Simulation summary

SSe3TaW (space group P3m1) by rev-vdW-DF2 -> volume of the conventional unit cell (6 atoms) 123.9 Å³
Ga2S2Se (space group R-3m) by rev-vdW-DF2 -> unit cell volume (hexagonal axes, Z = 3) 298.0 Å³
Al3Ir (space group Cmcm) by SOGGA11 -> cell volume V (16 atoms) 250.1 Å³, volume per atom 15.63 Å³
PdPt (space group P63/mmc) by r2SCAN meta-GGA -> cell volume V 60.56 Å³, number of atoms in the cell 4
As2Cu4Na (space group R-3m) by r2SCAN meta-GGA -> unit cell volume (hexagonal axes, 21 atoms) 340.0 Å³, volume per atom 16.19 Å³
N5Nb4 (space group I4/m) by PET-OMat-S (machine-learned potential) -> cell volume V (Z = 2) 207.7 Å³
CoHf4Pt3 (space group Pm) by HSE06 hybrid DFT -> conventional cell volume 143.6 Å³, number of atoms in the cell 8, volume per atom 17.95 Å³
AlGaO2 (space group R-3m) by r2SCAN meta-GGA -> volume of the conventional unit cell (hexagonal axes) 123.6 Å³, number of atoms in the cell 12
BaSb2As2O11 (space group R-3m) by DFT (PBEsol) -> volume of the unit cell (hexagonal axes) 745.1 Å³, number of atoms in the cell 48
As2B3In2N3 (space group R3m) by r2SCAN+rVV10 -> cell volume (hexagonal axes) 386.5 Å³, number of formula units Z 3
hafnium indium carbide MAX phase by r2SCAN+rVV10 -> unit cell volume (Z = 2) 139.3 Å³
Ga7Rh2Sm (space group I4/mmm) by r2SCAN meta-GGA -> cell volume V (Z = 2) 361.0 Å³